Calculations on skutterudite IrSb$_3$ with r2SCAN+rVV10 yield a unit cell volume of 802.9 Å³, a number of atoms in the cell of 32 and a volume per atom of 25.09 Å³. With DFT-LDA, we obtain for Hg$_3$Zn$_5$S$_8$ in Pm, No. 6 a unit cell volume of 332.5 Å³ and a number of atoms in the cell of 16. With rev-vdW-DF2, we obtain for ZnCuO$_2$ in P4mm, No. 99 a cell volume V of 48.34 Å³ and a number of formula units Z of 1. Calculations on Ag$_2$TeI$_4$ in I4/m, No. 87 with r2SCAN+D3(BJ)-ATM yield a unit cell volume (14 atoms) of 500.0 Å³.